DFT-HSE06 run on tetragonal germanium(IV) oxide, Vac_O-Vac_O associate finished: binding energy (positive if they attract) (Fermi level at mid-gap) = 0.40 eV, binding energy (positive if they attract) (Fermi level at the conduction band's bottom) = 1.19 eV, binding energy (positive if they attract) (between neutral defects) = 1.19 eV
r2SCAN+rVV10 and r2SCAN run on monoclinic HgReO4 (mercurous perrhenate) (space group P21/c, #14) finished: strongest infrared line = 872 cm-1, strongest infrared line's intensity = 919 km/mol, total infrared intensity = 3079 km/mol, highest polar longitudinal frequency = 1001 cm-1
PBEsol+D3(BJ) run on Ga3B3As4P2 (space group P3m1) (remark: doubtful: it includes the strain energy of another functional's geometry) finished: formation energy = 0.05 eV per atom
r2SCAN+rVV10 run on Pnma Ir3Si4(100) on top of Cmce BaB2Se6(001) finished: shortest distance across = 2.27 Å, interface dipole = 0.27 eV
r2SCAN with spin–orbit coupling run on La2BiO5 (space group P21/c), electrons (remark: The undoped crystal's own electrons and holes change the coefficient by 10 μV/K or more up to 10²⁰ per cm³ at 300 K, up to 10²⁰ at 600 K and up to 10²¹ at 900 K, and the second set's often at heavier doping and lower temperature too. Those values hang on the gap, and on giving electrons and holes the same relaxation time. r2SCAN usually makes a gap too narrow. HSE06 gives these bands a gap of 0.11 eV) finished: highest power factor over relaxation time (300 K) = 11 ×10¹⁰ W/(m K² s), highest power factor over relaxation time (600 K) = 12 ×10¹⁰ W/(m K² s), highest power factor over relaxation time (900 K) = 7.8 ×10¹⁰ W/(m K² s)
DFT-r2SCAN run on orthorhombic AlAu8Hf2 (space group Immm, #71) finished: unscreened plasma energy of free electrons = 4.46 eV, least unscreened plasma energy over polarisations = 2.71 eV, lowest plasmon = 12.23 eV, plasmonic quality −ε1/ε2 at 633 nm = 0.16, sunlight absorbed by an opaque piece = 40 %, daylight through a 10 nm film = 22 %
rVV10 run on Ni3GeTe2, 2D sheet, bilayer, 180° twist, Te on top of Ge finished: density of states within about 0.2 eV of the Fermi level = 0.658 states/eV per atom, binding energy of the two layers = 0.558 J/m²
DFT-HSE06 run on orthorhombic ordered Hf0.25Zr0.75O2 (space group C222, #21) finished: computed smallest direct gap = 5.693 eV
r2SCAN with HSE06 band edges run on tetragonal CuCaSF (space group P4/nmm, #129), O_F center, growth conditions giving the lowest defect formation energy finished: formation energy with Fermi level in mid gap = -0.23 eV
DFT-r2SCAN run on cubic Al20Cr2Ca (space group Fd-3m, #227) finished: magnetisation = 0.10 T, spin polarisation at Fermi level = 10 %
DFT-r2SCAN run on AgGa6Al5 (space group C2/m) finished: formation energy = 0.11 eV per atom
DFT-r2SCAN run on tetragonal WNb3Ta4 (space group P4/mmm, #123) finished: shear modulus = 48 GPa, Young's modulus = 134 GPa
DFT-r2SCAN run on Ni5Pt6Sb (space group Immm) finished: volume = 13.9 Å³ per atom
DFT-r2SCAN run on tetragonal PtNiSc2C (space group P4/mmm, #123) finished: field gradient Vzz (Sc) = -7.20 ×10²¹ V/m², field gradient's asymmetry (Sc) = 0.02, quadrupole coupling size (Sc) = 38.3 MHz, highest NQR line (Sc) = 8.21 MHz, field gradient Vzz (Ni) = -5.98 ×10²¹ V/m², field gradient's asymmetry (Ni) = 0.00
PBEsol+DMFT at 600 K with a fixed double counting run on orthorhombic MnAlGe (manganese aluminum germanide) (space group Fdd2, #43), double counting: fixed, bands: pbesol, kelvin: 600 finished: magnetic ions' share of the states at the poorer edge of the gap by DMFT, taken as 0 if there is no gap or a wide band sets it = 0.00 %
r2SCAN+U run on monoclinic Mn2Tb2BaO7 (space group C2/m, #12) finished: quadrupole coupling size (Mn) = 5.86 MHz, highest NQR line (Mn) = 1.60 MHz